formula	theory	remark	Schottky barrier to the conduction band [eV]	Schottky barrier to the valence band [eV]
NiSb on ZnTe(001)	r2SCAN with HSE06 band edges	this method failed a lab check: a barrier's change between two contacts on one III–V crystal; this method failed a lab check: a barrier's change between two nitrides or other such compounds on Si or Ge	1.45	0.514
P4/mmm NbRu(101) on Ia-3 Gd2O3(110)	r2SCAN+rVV10 with HSE06 band edges	this method failed a lab check: a barrier's change between two metals on one substrate; 4f levels left out	1.09	4.30
monolayer MoS2 on Bi(0001)	r2SCAN+rVV10 with HSE06 band edges	this method failed a lab check: a barrier's change between two contacts, against spectra	0.211	1.866
cubic Ir (100) on tetragonal ZrO2 (001), lattice match 2	r2SCAN+rVV10 with HSE06 band edges	this method failed a lab check: a barrier's change between two metals on one substrate	1.89	3.80